## tolbachite (CuCl2) in C2/m
optB86b-vdW results
cell volume V (6 atoms): 129.2 Å³
volume per atom: 21.54 Å³

## Ni4AgAl5 in P4/mmm
r²SCAN results
cell volume V (10 atoms): 126.1 Å³